HgRb₂P (R-3m) / r²SCAN+rVV10 / energy of formation: -0.40 eV/atom
ZrMnFe (Imma) / r²SCAN / energy of formation: -0.13 eV/atom